Simulation summary

AlCuHf (#129) by hybrid DFT (HSE06) -> cell volume V 101.2 Å³, number of atoms in the cell 6